First-principles data

Task: estimate the r²SCAN result for Sc2Hg3Sb4 in P-43m, #215.
Answer: unit cell volume (Z = 1) 287.3 Å³

Q: What does r²SCAN give for CoRh3C in Pm-3m, #221?
A: The unit cell volume is 63.65 Å³ and the number of formula units Z is 1.